[PBEsol+D3] CaClI (No. 12): lowest optical phonon at the zone centre (negative if imaginary) = 37.74 cm⁻¹
[optB88-vdW] Mg₅Au (No. 123): volume = 21.2 Å³/atom
[DFT (r2SCAN)] HfZrCu4Al2 (P-6m2): interband ε2 (3 eV) = 14, interband ε2 (5 eV) = 11
[r²SCAN+rVV10] C₁₈H₁₀CuN₄O₄ (No. 2): elastic constant (C11) = 27.8 GPa, elastic constant (C12) = 10.7 GPa, elastic constant (C13) = 15.4 GPa, elastic constant (C22) = 49.0 GPa, elastic constant (C23) = 14.6 GPa, elastic constant (C33) = 54.2 GPa
[hybrid DFT (HSE06)] HfTiO4 (P-1), Ce on Hf's site: emission width at 300 K (hole capture at charge -1) = 0.68 eV
[r²SCAN+rVV10] CdS₁₋ₓTeₓ (x = 0.5) (No. 186), statistically disordered mixed crystal: volume = 29.5 Å³/atom
[DFT (r2SCAN)] Na₂Ge₂S₅ (No. 63): electron Frohlich coupling = 3.57, electron polaron binding = 80 meV, electron polaron mass = 2.0 m_e, mean longitudinal polar phonon = 21 meV
[PET-MAD-S 1.6 (machine-learned potential)] RaN₂ (No. 15): volume = 20.5 Å³/atom